Simulation summary

According to HSE06, ordered MnTe1.5Se0.5 (space group Pm) has a computed electronic band gap of 0.0 eV.